Calculated properties

Task: estimate the DFT (PBEsol) result for zincblende InP.
Answer: conventional cell volume (Z = 4) 202.7 Å³

Q: What does revPBE+D3 give for α-CsCl?
A: The conventional cell volume is 77.50 Å³, the number of atoms in the cell is 2 and the volume per atom is 38.75 Å³.

Task: estimate the r2SCAN+D4 result for AlOI (space group Pca2_1).
Answer: conventional cell volume 273.7 Å³ and number of formula units Z 4

Task: estimate the vdW-DF3-opt2 result for O1-TiLiS2.
Answer: conventional cell volume 61.96 Å³ and number of atoms in the cell 4

Q: What does r2SCAN+rVV10 give for FeTiTe2 (space group Pmna)?
A: The conventional cell volume is 385.9 Å³, the number of atoms in the cell is 16 and the volume per atom is 24.12 Å³.

Task: estimate the DFT (PBE) result for Zr2GeSiO8 (space group I-4m2).
Answer: conventional cell volume 279.6 Å³ and number of atoms in the cell 24

Task: estimate the r2SCAN+rVV10 result for Ta8Mn3S16 (space group Pmna).
Answer: conventional cell volume 965.5 Å³ and number of formula units Z 2

Task: estimate the SevenNet-l3i5 (machine-learned potential) result for YAH (AlYO3).
Answer: conventional cell volume (Z = 2) 120.9 Å³

Task: estimate the r2SCAN meta-GGA result for Ga8Sb7As (space group F-43m).
Answer: conventional cell volume (64 atoms) 1796 Å³

Q: What does MS2 give for In2Au4Na (space group I4/mmm)?
A: The conventional cell volume is 278.6 Å³ and the number of formula units Z is 2.

Q: What does PET-OMat-S (machine-learned potential) give for PdPtS4 (space group Fdd2)?
A: The conventional cell volume is 865.5 Å³ and the number of atoms in the cell is 48.

Q: What does DFT (PBE) give for Sr2CoReO6 (space group I4/m) (remark: not the ground state)?
A: The conventional cell volume is 249.9 Å³ and the number of atoms in the cell is 20.

Task: estimate the DFT (PBEsol) result for antifluorite Rh2P.
Answer: conventional cell volume (12 atoms) 164.8 Å³

Task: estimate the SevenNet-l3i5 (machine-learned potential) result for inverse perovskite InSc3N.
Answer: conventional cell volume 89.63 Å³, number of formula units Z 1 and volume per atom 17.93 Å³

Q: What does DFT (PBEsol) give for Ru2CsAsP (space group Cmcm)?
A: The conventional cell volume (20 atoms) is 458.3 Å³.

Q: What does HSE06 hybrid DFT give for HfGe (space group Fm-3m)?
A: The conventional cell volume is 157.8 Å³ and the number of atoms in the cell is 8.

Q: What does r2SCAN meta-GGA give for RhMoP (space group Pnma)?
A: The conventional cell volume is 162.6 Å³, the number of atoms in the cell is 12 and the volume per atom is 13.55 Å³.

Task: estimate the r2SCAN meta-GGA result for quartz-type GeO2.
Answer: conventional cell volume 123.5 Å³ and number of atoms in the cell 9

Q: What does CHGNet 0.3.0 (machine-learned potential) give for BaLaSn2O6 (space group R32)?
A: The conventional cell volume (hexagonal axes, Z = 3) is 447.5 Å³.

Task: estimate the DFT (PBE) result for AgNiCu2 (space group F-43m).
Answer: conventional cell volume 211.0 Å³ and number of formula units Z 4

Task: estimate the MACE-MPA-0 (machine-learned potential) result for Hf2B (space group R-3m).
Answer: conventional cell volume (hexagonal axes) 292.5 Å³, number of atoms in the cell 18 and volume per atom 16.25 Å³

Q: What does SevenNet-l3i5 (machine-learned potential) give for GaIn5As3Sb3 (space group Pmm2)?
A: The conventional cell volume (Z = 1) is 381.4 Å³ and the volume per atom is 31.79 Å³.

Q: What does HSE06 hybrid DFT give for NiAg3 (space group I4/mmm)?
A: The conventional cell volume (Z = 2) is 126.5 Å³.

Q: What does HSEsol give for Ga7Ag8SbTe8S8 (space group P1)?
A: The conventional cell volume is 811.5 Å³ and the number of atoms in the cell is 32.